DFT results

| Crystal | Symmetry | Theory | Result |
|---|---|---|---|
| BaAu | P63/mmc | r²SCAN | ΔEf -0.68 eV/atom |
| C2H10Cl2N2Pt | P4/mnc | HSE06 | calculated smallest valence-to-conduction band separation at the same k-point 1.89 eV; calculated band gap including spin-orbit coupling 1.88 eV; calculated minimum direct band gap with spin-orbit coupling 1.88 eV |